Simulation summary

1. SrF2(111) [Fm-3m]/Bi2Se3O10(100) [C2/c] interface: r2SCAN+rVV10 with HSE06 band edges valence band step from Bi2Se3O10 to SrF2 -1.14 eV, conduction band step from Bi2Se3O10 to SrF2 3.24 eV
2. Cc Cu2SiS3(010) on R-3c LaAlO3(11-20): r2SCAN+rVV10 with HSE06 band edges valence band step from LaAlO3 to Cu2SiS3 3.57 eV, conduction band step from LaAlO3 to Cu2SiS3 0.837 eV
3. HfS2(0001) [P-3m1]/PbSe(100) [Fm-3m] interface: r2SCAN+rVV10 with HSE06 band edges valence band step from PbSe to HfS2 -1.69 eV
4. Mg2SiO4(010) [Pnma]/YN(100) [Fm-3m] interface: r2SCAN+rVV10 with HSE06 band edges valence band step from YN to Mg2SiO4 -3.43 eV, conduction band step from YN to Mg2SiO4 2.29 eV
5. NaCl(100) [Fm-3m]/AlP(100) [F-43m] interface: r2SCAN+rVV10 with HSE06 band edges valence band step from AlP to NaCl -3.87 eV, conduction band step from AlP to NaCl 0.547 eV
6. NaInS2(10-14) [R-3m]/CdZnTe2(100) [P-4m2] [zincblende (110)] interface: r2SCAN+rVV10 with HSE06 band edges valence band step from CdZnTe2 to NaInS2 -1.84 eV, conduction band step from CdZnTe2 to NaInS2 -0.57 eV
7. R3m MoS2(0001) on R-3m NaInS2(10-14): r2SCAN+rVV10 with HSE06 band edges valence band step from NaInS2 to MoS2 0.37 eV, conduction band step from NaInS2 to MoS2 -1.02 eV
8. MgO(100) [Fm-3m]/GeTe(100) [Fm-3m] interface: r2SCAN+rVV10 with HSE06 band edges valence band step from GeTe to MgO -1.94 eV, conduction band step from GeTe to MgO 4.47 eV
9. InSe(0001) [P63/mmc]/AgGaSe2(110) [I-42d] interface: r2SCAN+rVV10 with HSE06 band edges valence band step from AgGaSe2 to InSe 0.322 eV, conduction band step from AgGaSe2 to InSe 0.0553 eV
10. R-3c InF3(10-14) on F-43m ZnTe(110): r2SCAN+rVV10 with HSE06 band edges valence band step from ZnTe to InF3 -5.37 eV, conduction band step from ZnTe to InF3 -0.97 eV
11. La2O3(110) [Ia-3]/GaP(110) [F-43m] interface: r2SCAN+rVV10 with HSE06 band edges valence band step from GaP to La2O3 -2.54 eV, conduction band step from GaP to La2O3 0.16 eV
12. CuAlTe2(110) [I-42d]/CdS(110) [F-43m] interface: r2SCAN+rVV10 valence band step from CdS to CuAlTe2 1.64 eV